First-principles data

| compound | space group | method | result |
|---|---|---|---|
| GeZr₂O₆ | C2, #5 | DFT-PBE | cell volume V (18 atoms) 385.6 Å³ |
| YScBr6 | C2 | r2SCAN+rVV10 | cell volume V (Z = 2) 516.0 Å³ |
| CdHfO3 | Cmcm | DFT (LDA) | cell volume V 235.1 Å³; number of atoms in the cell 20 |
| Al₁₂Ni₃CuNb₈ | R-3m, #166 | DFT-PBEsol | cell volume V (hexagonal axes) 1059 Å³; number of formula units Z 3; volume per atom 14.70 Å³ |